formula	space group	functional	calculated difference between the minimum direct gap and the fundamental gap with the TASK functional [eV]
Li2SrSiO4	P3121	TASK	0.19